DFT results

AgMnSe2O8 (space group P-1, #2)
functional: DFT (r2SCAN)
distance to the next valence band of its spin: 0.63 eV

Mo2VFrO8 (space group P-3m1, #164)
functional: hybrid DFT (HSE06)
calculated band gap: 2.58 eV

TaAgS3 (space group Cmcm, #63), H interstitial
functional: r2SCAN with HSE06 band edges
transition level above valence band (+1/0): 0.36 eV
transition level below conduction band (+1/0): 0.03 eV

Ag4SrF12 (space group Im-3m, #229)
functional: DFT (r2SCAN)
calculated band gap: 0.00 eV

EuBa3Br4F4 (space group P4mm, #99)
functional: r2SCAN+rVV10
electron density of states mass: 0.46 m_e
effective density of conduction states at 300 K: 7.9e+18 per cm³
distance to the next conduction band of its spin: 0.20 eV
distance to the conduction bottom of the other spin: 0.03 eV
hole density of states mass: 21 m_e
effective density of valence states at 300 K: 2.4e+21 per cm³

CuNi2CoN (space group P4/mmm, #123)
functional: DFT (r2SCAN)
log moment slope with log volume: 0.90
hydrostatic bulk modulus: 213 GPa

film of monoclinic HfZrO4 (001) [ferroelectric hafnia (100)] on tetragonal ZrO2 (001)
functional: r2SCAN+rVV10
work of separation: 3.49 J/m²
shortest distance across: 2.13 Å
interface dipole: 0.17 eV

Hf2MgO5 (space group Cmcm, #63)
functional: DFT (r2SCAN)
remark: doubtful
hole mass (harmonic mean over directions): 1.050 m_e

Al2ScLa (space group P4/mmm, #123)
functional: DFT (r2SCAN)
plasma frequency: 3.82 eV
rms Fermi velocity: 5.25 ×10⁵ m/s
resistivity times mean free path: 18.7 ×10⁻¹⁶ Ω m²
lowest plasma frequency: 3.39 eV
highest plasma frequency: 4.02 eV
resistivity times mean free path along best axis: 17.1 ×10⁻¹⁶ Ω m²

Rh3CaSi2 (space group Imma, #74)
functional: DFT (r2SCAN)
bulk modulus: 166 GPa

Pt2Mg4YSr (space group Amm2, #38), ε_[100] = +1%, uniaxial
functional: hybrid DFT (HSE06)
calculated band gap: 0.00 eV

Ni2La2Te5 (space group C2, #5)
functional: r2SCAN+rVV10
density: 7.19 g/cm³
energy above competing phases: 42 meV/atom
cohesive energy: 4.52 eV/atom
states at Fermi level: 0.34 per eV per atom

cation-ordered rock-salt NbLi3O4(110) surface, outermost layer Li2O2, subsurface Li2Nb, from the bulk band edges
functional: hybrid DFT (HSE06)
surface ionization energy: 7.27 eV

ordered PbZr0.75Ti0.25O3 (space group Pm, #6)
functional: DFT (r2SCAN)
remark: signs depend on the cell's orientation
piezoelectric strain coefficient (d31): -69.9 pC/N
piezoelectric strain coefficient (d32): 17.1 pC/N
piezoelectric strain coefficient (d33): 61.1 pC/N
piezoelectric strain coefficient (d35): -2.8 pC/N

SrZnOS (space group Cmc21)
functional: DFT (r2SCAN)
electron density of states mass: 0.30 m_e
effective density of conduction states at 300 K: 4.1e+18 per cm³
distance to the next conduction band: 1.48 eV
hole mass: 1.4 m_e
hole density of states mass: 2.0 m_e
effective density of valence states at 300 K: 7.3e+19 per cm³

Mn3B7O13F (space group R3c)
functional: r2SCAN+U
mean Bader charge (Mn): 1.59 e
mean Bader charge (B): 2.44 e
mean Bader charge (O): -1.61 e
mean Bader charge (F): -0.85 e

Ba7ZrB6O18 (space group R-3, #148), for T = 300 K
functional: DFT (r2SCAN)
lattice thermal conductivity (a): 0.95 W/(m K)
lattice thermal conductivity (b): 0.95 W/(m K)
lattice thermal conductivity (c): 1.1 W/(m K)

PdScAs (space group F-43m, #216)
functional: vdW-DF-cx
hole mass (harmonic mean over directions): 0.193 m_e
shear modulus (Hill average): 39.18 GPa
Young's modulus (Hill average): 105.1 GPa
elastic constant C11: 141.7 GPa
elastic constant C12: 94.69 GPa

GeVO4F (space group P21/m, #11)
functional: DD-r2SCANH with spin-orbit coupling
calculated band gap: 5.27 eV

Sr2MnPt3Si4 (space group P-4m2)
functional: DFT (r2SCAN)
mean Bader charge (Sr): 1.39 e
mean Bader charge (Mn): 0.56 e
mean Bader charge (Pt): -1.69 e
mean Bader charge (Si): 0.43 e

B2 RuV (space group Pm-3m, #221), Mn atom occupying a vanadium lattice site, 6.25% Mn doping
functional: DFT (r2SCAN)
remark: doubtful: the cells may be in different spin or electronic states, so their differences needn't come from the stated change
lattice constant a: 2.996 Å
change in volume per atom: 1.010 %

Zn2LaPN4(101) surface (space group I-42m, #121)
functional: r2SCAN+rVV10
remark: may be polar
surface energy: 2.47 J/m2

amorphous Si0.78Zr0.22O1.43N0.38
functional: r2SCAN+rVV10
remark: a learned potential made the glass; this method failed its lab check; its conductivities tend to be low
Allen-Feldman thermal conductivity (600 K): 1.05 W/(m K)

CoMn3Hf4 (space group P2/m, #10)
functional: DFT (r2SCAN)
states at the Fermi level per eV per atom of its element (Hf 5d): 0.73
states at the Fermi level per eV per atom of its element (Mn 3d): 0.54
states at the Fermi level per eV per atom of its element (Co 3d): 0.22